r2SCAN predicts that VRu2Ir (P1) has a Drude plasma energy ħΩ_p of 4.25 eV, a v_F,rms of 3.94 ×10⁵ m/s, an interconnect figure of merit ρλ of 11.9 ×10⁻¹⁶ Ω m², a ħω_p,min of 3.73 eV, a largest intraband plasma frequency of 4.69 eV and a ρ_0λ along the best axis of 10.7 ×10⁻¹⁶ Ω m². r2SCAN+rVV10 gives Hf6WSi (Pm-3) a DOS within ~0.2 eV of E_F of 1.443 states/eV per atom. r2SCAN+rVV10 predicts that Mg2HgTe3 (Cc) has a lattice vibrational free energy at 50 K of 23 meV atom⁻¹, a lattice vibrational free energy at 100 K of 15 meV atom⁻¹, a lattice vibrational free energy at 200 K of -13 meV atom⁻¹, a lattice vibrational free energy at 298 K of -53 meV atom⁻¹, a lattice vibrational free energy at 600 K of -218 meV atom⁻¹ and a lattice vibrational free energy at 1000 K of -496 meV atom⁻¹. r2SCAN with HSE06 band edges predicts that C_i in zircon-type hafnium silicate (growth conditions giving the lowest defect formation energy) (remark: further charges may be stable) has a defect formation energy at the valence band maximum (q = +1) of 3.99 eV, a defect formation energy at the valence band maximum (q = 0) of 6.99 eV, a defect formation energy at the valence band maximum (q = -1) of 11.05 eV and a defect formation energy at the valence band maximum (q = -2) of 15.72 eV. r2SCAN predicts that LiBSe2 (I-42d) has a net magnetic moment μ of 0.00 μ_B/atom. r2SCAN predicts that Zr18Mo8NiSi (P-6m2) has a volumetric mass density of 7.25 g cm⁻³, an E_compound − E_competing phases of 24 meV atom⁻¹, an atomisation energy per atom of 5.76 eV/atom and a N(E_F) of 0.79 per eV per atom. r2SCAN predicts that LaYCu4 (Immm) has a real dielectric function ε_1(633 nm) of -13 and an imaginary permittivity ε″ at 633 nm of 7.9. r2SCAN gives KIO2F2 (Pca21) (remark: signs depend on the cell's orientation) a bare electronic contribution to r33 of 3.35 pm/V, a bare electronic contribution to r42 of 0.55 pm/V, a bare electronic contribution to r13 of 0.06 pm/V, a bare electronic contribution to r23 of 0.59 pm/V and a bare electronic contribution to r51 of 0.06 pm/V. r2SCAN+rVV10 gives the Ag(111)/Ta-terminated ε-Fe2N-type Ta2N(10−11) interface a work of interfacial separation per unit area of 3.01 J/m^2, a W_ad (capped at 2γ_metal) of 2.48 J/m^2, an equilibrium wetting angle θ_eq of 0 degrees and an interfacial spacing d of 1.84 Å. r2SCAN+rVV10 with HSE06 band edges predicts that V_Al in AgZn2AlTe4 (I-42m) (growth conditions giving the lowest defect formation energy) (remark: further charges may be stable) has a defect formation energy at mid-gap of 1.11 eV. r2SCAN gives Sr2MgO2Cl2 (I4/mmm) a nearest-neighbour Mg–O distance of 2.04 Å, a nearest-neighbour Sr–O distance of 2.60 Å and a nearest-neighbour Mg–Cl distance of 2.72 Å. r2SCAN predicts that LuAgSSe (R-3m) (+3% biaxial strain in the (11-20) plane, other dimensions held) has a static relative permittivity of 37.9. HSE06 gives GeSi3C3Sn (P3m1) (uniaxial [0001] strain of -1%) a theoretical energy gap of 0.00 eV. r2SCAN gives Ho3Au3Sb4 (I-43d) (for T = 600 K) a frequency at which the normalised accumulated lattice thermal conductivity for 100 nm crystallites reaches 50% of 28 1/cm and a frequency at which the normalised accumulated lattice thermal conductivity for 100 nm crystallites reaches 90% of 76 1/cm. r2SCAN predicts that Mo2CrSi (P42/mmc) (remark: The state that began with all its spins parallel has lost its moments, and lies 177 meV per spin above this order in r2SCAN, which is far less than parallel spins do in the model. So its spins don't follow the model, and none of these values can be relied on) has a mean-field ordering temperature of 1800 K, a Weiss temperature of -1500 K, an energy width of the spin-wave spectrum of 565 meV and a maximum magnon propagation speed of 190 km/s. r2SCAN shifted to the HSE06 gap gives aluminum sulfide (Al2S3) (Fddd) a refractive index at 589 nm for light polarized along a of 2.56, a n_b(589 nm) of 2.58 and an index of refraction along c at a wavelength of 589 nm of 2.59. r2SCAN+D3(BJ) predicts that Ag3SF (R3) has a CBM effective mass of 0.29 m_0. LDA predicts that TiNbSn2As2 (P4mm) (+4.5% biaxial strain in the (001) plane) has a V/N of 20.4 Å³ per atom. rev-vdW-DF2 predicts that LaFI2 (R3m) has a K_0 of 26 GPa. r2SCAN gives Am9O16 (P-1) a DOS at the Fermi level (SOC included) of 0.57 per eV per atom. r2SCAN gives Sc4Au2O (I4/mmm) a real dielectric function ε_1(633 nm) of 4.0 and an imaginary permittivity ε″ at 633 nm of 13. HSE06 + spin-orbit coupling predicts that positive charge carriers (holes) in Cu2HgSnS4 (Pmn21) has a 600 K Seebeck coefficient when doped to 1e+18 carriers per cubic centimeter of 638 uV/K, a 600 K Seebeck coefficient when doped to 1e+19 carriers per cubic centimeter of 444 uV/K, a 600 K Seebeck coefficient when doped to 1e+20 carriers per cubic centimeter of 260 uV/K and a 600 K Seebeck coefficient when doped to 1e+21 carriers per cubic centimeter of 110 uV/K. r2SCAN+U predicts that Li4FeSbO6 (C2) (at 300 K) has a frequency ω at which the normalized cumulative κ_L reaches 50% of 66 1/cm and a frequency ω at which the normalized cumulative κ_L reaches 90% of 211 1/cm. DD-RSH-CAM gives Li_Ca in CaP4O11 (Cmce) (remark: further charges may be stable) a trap level E_t − E_v (1−/0) of 3.71 eV and a trap depth E_c − E_t (1−/0) of 7.12 eV. r2SCAN predicts that V4Co2N (Fd-3m) has a Co magnetic moment of 1.23 μ_B and a N magnetic moment of -0.04 μ_B. r2SCAN predicts that Ni7BeSi16 (Fm-3m) has a net magnetic moment μ of 0.00 μ_B/atom. r2SCANh gives TlGaF6 (R-3) a theoretical largest gap near E_F of 4.740 eV and a theoretical energy gap between occupied and unoccupied states of 4.740 eV. r2SCAN gives Zr3NiGe2Si2 (Pmm2) (under 5 GPa pressure) a DOS within ~0.2 eV of E_F of 0.344 states/eV per atom. r2SCAN+rVV10 gives actinium bromide (AcBr3) (P63/m) a main component V_zz of the EFG tensor at Ac of -5.66 ×10²¹ V/m², an Ac quadrupolar asymmetry parameter η_Q of 0.00, a main component V_zz of the EFG tensor at Br of -7.47 ×10²¹ V/m², a Br quadrupolar asymmetry parameter η_Q of 0.51, a modulus of the bromine nuclear quadrupole coupling e²Qq/h of 55.7 MHz and a highest nuclear quadrupole resonance frequency of bromine of 29.1 MHz. PBEsol gives WRuPtNi (I-4m2) a V/N of 13.6 Å³ per atom. PBEsol gives ScRh2NiB (P4/mmm) a heat of formation of -0.72 eV/atom. HSE06 + spin-orbit coupling predicts that NbRhSi (Pnma) has a S_undoped(300 K) of 9 uV/K, a S_undoped(600 K) of 9 uV/K and a S_undoped(900 K) of 8 uV/K.